Calculated properties

Formula; Symmetry; Functional; Result
WGe2; I4/mmm; PET-MAD-S 1.6 (machine-learned potential); cell volume V (Z = 2) 90.12 Å³
orthorhombic Ni3CoFe; Cmcm, orthorhombic; DFT-PBEsol; "cell volume V (Z = 4) 211.0 Å³; volume per atom 10.55 Å³"
Zn3Al2; R-3m; DFT-r2SCAN; "cell volume V (hexagonal axes) 226.5 Å³; number of atoms in the cell 15; volume per atom 15.10 Å³"
orthorhombic Ru3Ni5; Amm2, orthorhombic; MACE-MPA-0 (machine-learned potential); "cell volume V 193.4 Å³; number of atoms in the cell 16"
cubic AlRe4W; F-43m, cubic; HSE03; "cell volume V 375.0 Å³; number of atoms in the cell 24"
tetragonal NpTl4O5; I4/m, tetragonal; DFT-r2SCAN; cell volume V (20 atoms) 388.2 Å³
tetragonal Ga2CuLiS4; I-4, tetragonal; rev-vdW-DF2; "cell volume V (16 atoms) 312.7 Å³; volume per atom 19.54 Å³"
rhombohedral RuLiC2O6; R-3, rhombohedral; DFT-r2SCAN; "cell volume V (hexagonal axes) 276.4 Å³; number of formula units Z 3"
tetragonal Cu8O3S; P-42m, tetragonal; DFT-PBEsol; "cell volume V (Z = 1) 168.2 Å³; volume per atom 14.02 Å³"
RbIn2ClBr2; I4/mmm; DFT-PBEsol; "cell volume V 413.8 Å³; number of atoms in the cell 12"
orthorhombic ordered PtIn1.5Al0.5; Cmmm, orthorhombic; PET-MAD-S 1.6 (machine-learned potential); cell volume V (24 atoms) 499.1 Å³
C40 tantalum digermanide; -; PET-OMAD-S (machine-learned potential); "cell volume V 142.2 Å³; number of atoms in the cell 9"
monoclinic Al2Ag2SSe3; C2, monoclinic; DFT-HSE06; "cell volume V 381.4 Å³; number of formula units Z 2"
monoclinic WYN3; Pm, monoclinic; PET-MAD-S 1.6 (machine-learned potential); cell volume V (5 atoms) 76.68 Å³
cubic CdZnSc2; Fm-3m, cubic; DFT-PBEsol; "cell volume V 314.8 Å³; number of formula units Z 4"
orthorhombic PHF2; P212121, orthorhombic; r2SCAN+D3(BJ); "cell volume V 195.1 Å³; number of formula units Z 4"